PET-OMAD-S+D3(BJ) (machine-learned potential) gives ScB4Al3N8 in Pm a volume of the unit cell of 136.9 Å³ and a number of formula units Z of 1.
r²SCAN+rVV10 gives Sn7H in P-3m1 a unit cell volume (16 atoms) of 506.6 Å³.
PBEsol gives Al6ZnCuLa2 in P4mm a unit cell volume of 194.9 Å³ and a number of atoms in the cell of 10.
r²SCAN+rVV10 gives BaAc3Au4 in Pm a cell volume of 243.4 Å³, a number of formula units Z of 1 and a volume per atom of 30.43 Å³.
PBE predicts that SnGe7 in P-43m has a cell volume V of 203.4 Å³, a number of formula units Z of 1 and a volume per atom of 25.43 Å³.
PET-OMat-S (machine-learned potential) predicts that molybdenum mononitride (MoN) in P63/mmc has a cell volume of 80.72 Å³, a number of atoms in the cell of 8 and a volume per atom of 10.09 Å³.
r2SCAN predicts that Y2Er6Se7 in Fm-3m has a conventional cell volume of 1450 Å³ and a number of atoms in the cell of 60.
CHGNet 0.3.0 (machine-learned potential) predicts that MgZn2O3 in Cmc21 has a conventional cell volume (24 atoms) of 296.5 Å³.